First-principles data

## HfSrGeO$_5$ (C2/c, No. 15)
DFT-HSE06 results
cell volume V (Z = 4): 449.9 Å³
volume per atom: 14.06 Å³

## TiSi$_3$C$_4$ (P3m1, No. 156)
DFT-r2SCAN results
cell volume V: 88.10 Å³
number of formula units Z: 1
volume per atom: 11.01 Å³

## HfIn$_2$CdO$_6$ (P$\bar{6}$m2, No. 187)
DFT-PBEsol results
cell volume V: 137.7 Å³
number of formula units Z: 1
volume per atom: 13.77 Å³

## SnZnF$_4$ (P$\bar{1}$, No. 2)
r²SCAN+rVV10 results
cell volume V: 157.9 Å³
number of formula units Z: 2

## Sn$_3$TaS$_8$ (C2/m, No. 12)
optPBE-vdW results
cell volume V: 570.0 Å³
number of atoms in the cell: 24

## Hf$_2$ZrCN$_2$ (C2, No. 5)
MACE-MPA-0 (machine-learned potential) results
cell volume V (Z = 4): 289.0 Å³
volume per atom: 12.04 Å³

## Hf3Pb3C4Ge2 (P3m1)
rev-vdW-DF2 results
cell volume V: 241.3 Å³
number of formula units Z: 1

## Be$_2$LiK$_3$F$_8$ (P$\bar{3}$m1, No. 164)
DFT-r2SCAN results
cell volume V: 178.8 Å³
number of formula units Z: 1

## Al$_5$N$_2$PAs$_2$ (R3m, No. 160)
DFT-HSE06 results
cell volume V (hexagonal axes): 508.1 Å³
number of atoms in the cell: 30

## GaZnTi$_6$ (Pm$\bar{3}$, No. 200)
DFT-r2SCAN results
cell volume V: 128.5 Å³
number of atoms in the cell: 8

## RuMgSb (P4/nmm, No. 129)
DFT-r2SCAN results
cell volume V (Z = 2): 117.3 Å³

## YLi$_2$SbS$_4$ (I$\bar{4}$m2, No. 119)
DFT-r2SCAN results
cell volume V (Z = 2): 325.5 Å³

## potassium hexafluoroyttrate (P2$_1$/c, No. 14)
revPBE+D3 results
cell volume V: 389.6 Å³
number of atoms in the cell: 20

## Pd$_8$Cr (I4/mmm, No. 139)
DFT-PBEsol results
cell volume V (18 atoms): 257.5 Å³

## In2SeS (R3m)
optB88-vdW results
cell volume V (hexagonal axes): 346.0 Å³
number of atoms in the cell: 12
volume per atom: 28.83 Å³

## zinc monosulfide (Cmcm, No. 63)
r²SCAN+rVV10 results
cell volume V: 146.9 Å³
number of atoms in the cell: 8

## CdPbSe$_2$ (P6$_3$mc, No. 186)
DFT-r2SCAN results
cell volume V: 244.4 Å³
number of atoms in the cell: 8

## Bi$_3$Rh$_2$Ca$_3$ (Cmcm, No. 63)
DFT-PBEsol results
cell volume V (Z = 4): 795.2 Å³
volume per atom: 24.85 Å³

## Cs4RbCuSb2 (R-3m)
DFT-r2SCAN results
cell volume V (hexagonal axes, 24 atoms): 1062 Å³
volume per atom: 44.23 Å³

## AlIn$_2$Sb$_3$ (P3m1, No. 156)
DFT-PBEsol results
cell volume V: 196.7 Å³
number of formula units Z: 1

## Ni$_2$PdHfGe$_2$ (P4mm, No. 99)
SevenNet-l3i5 (machine-learned potential) results
cell volume V: 89.29 Å³
number of formula units Z: 1

## Pd$_3$Mn$_2$Li (C2/m, No. 12)
DFT-r2SCAN results
cell volume V: 346.1 Å³
number of atoms in the cell: 24

## WYN$_3$ (C2/m, No. 12)
DFT-r2SCAN results
cell volume V (20 atoms): 289.1 Å³
volume per atom: 14.45 Å³

## CdSnSe$_2$ (R$\bar{3}$m, No. 166)
PET-OMat-S (machine-learned potential) results
cell volume V (hexagonal axes): 310.5 Å³
number of formula units Z: 3
volume per atom: 25.88 Å³